PtTe (space group R-3m) | rev-vdW-DF2 | conventional cell volume (hexagonal axes, Z = 6): 277.8 Å³
MgAl2Se4 (space group P3m1) | r2SCAN meta-GGA | conventional cell volume (28 atoms): 653.5 Å³